Simulation summary

## cubic lead scandium niobate (Fm-3m, No. 225)
DFT (PBEsol) results
unit cell volume (40 atoms): 530.6 Å³

## LaY4Au5 (P4/mmm, No. 123)
DFT (PBEsol) results
unit cell volume (Z = 1): 229.8 Å³